Fe$_7$Sb$_{10}$O$_{18}$Cl$_8$ (space group No. 2) by r2SCAN+U+rVV10 => elastic constant C$_{11}$ 48.9 GPa, elastic constant C$_{12}$ 28.2 GPa, elastic constant C$_{13}$ 32.3 GPa, elastic constant C$_{22}$ 69.2 GPa, elastic constant C$_{23}$ 25.4 GPa, elastic constant C$_{33}$ 55.6 GPa
Y$_2$Ga$_3$ (space group No. 43) by r2SCAN meta-GGA => elastic constant C$_{11}$ 136 GPa, elastic constant C$_{12}$ 50.1 GPa, elastic constant C$_{13}$ 37.9 GPa, elastic constant C$_{22}$ 140 GPa, elastic constant C$_{23}$ 52.0 GPa, elastic constant C$_{33}$ 146 GPa
C$_4$H$_{14}$Br$_2$N$_2$NiO$_6$ (space group No. 14) by r2SCAN+U+rVV10 => elastic constant C$_{11}$ 75.5 GPa, elastic constant C$_{12}$ 15.3 GPa, elastic constant C$_{13}$ 14.8 GPa, elastic constant C$_{22}$ 33.0 GPa, elastic constant C$_{23}$ 19.7 GPa, elastic constant C$_{33}$ 45.8 GPa
Mn$_2$PtO$_6$ (space group No. 150) by r2SCAN+U => elastic constant C$_{11}$ 403 GPa, elastic constant C$_{12}$ 152 GPa, elastic constant C$_{13}$ 165 GPa, elastic constant C$_{33}$ 279 GPa, elastic constant C$_{44}$ 156 GPa, elastic constant C$_{14}$ 10.7 GPa
CuFeCr2O7 (space group P1) by r2SCAN+U => elastic constant C$_{45}$ -0.7 GPa, elastic constant C$_{46}$ 3.1 GPa, elastic constant C$_{56}$ -0.8 GPa
Na$_2$UTiO$_6$ (space group No. 146) by r2SCAN meta-GGA => elastic constant C$_{11}$ 188 GPa, elastic constant C$_{12}$ 125 GPa, elastic constant C$_{13}$ 28.0 GPa, elastic constant C$_{33}$ 81.9 GPa, elastic constant C$_{44}$ 19.6 GPa, elastic constant C$_{14}$ 5.7 GPa
LaMg$_6$Ga$_2$ (space group No. 123) by r2SCAN meta-GGA => elastic constant C$_{11}$ 87.3 GPa, elastic constant C$_{12}$ 29.4 GPa, elastic constant C$_{13}$ 33.8 GPa, elastic constant C$_{33}$ 73.2 GPa, elastic constant C$_{44}$ 41.3 GPa, elastic constant C$_{66}$ 46.7 GPa
Na2PbBr4 (space group Cmmm) by r2SCAN+rVV10 => elastic constant C$_{44}$ 8.5 GPa, elastic constant C$_{55}$ 11.6 GPa, elastic constant C$_{66}$ 7.1 GPa
Mg3NiCu2 (space group Cmmm) by r2SCAN meta-GGA => elastic constant C$_{11}$ 160 GPa, elastic constant C$_{12}$ 17.6 GPa, elastic constant C$_{13}$ 73.4 GPa, elastic constant C$_{22}$ 157 GPa, elastic constant C$_{23}$ 74.3 GPa, elastic constant C$_{33}$ 101 GPa
V$_2$O$_3$F$_3$ (space group No. 1) by r2SCAN+U => elastic constant C$_{44}$ 58.2 GPa, elastic constant C$_{55}$ 55.8 GPa, elastic constant C$_{66}$ 56.9 GPa, elastic constant C$_{14}$ -21.6 GPa, elastic constant C$_{15}$ -3.2 GPa, elastic constant C$_{16}$ -0.2 GPa
Sc$_3$NiCu$_2$Al$_3$ (space group No. 189) by r2SCAN meta-GGA => elastic constant C$_{11}$ 180 GPa, elastic constant C$_{12}$ 54.0 GPa, elastic constant C$_{13}$ 101 GPa, elastic constant C$_{33}$ 113 GPa, elastic constant C$_{44}$ 90.3 GPa
V$_3$SiC (space group No. 62) by r2SCAN meta-GGA => elastic constant C$_{11}$ 345 GPa, elastic constant C$_{12}$ 174 GPa, elastic constant C$_{13}$ 140 GPa, elastic constant C$_{22}$ 383 GPa, elastic constant C$_{23}$ 134 GPa, elastic constant C$_{33}$ 439 GPa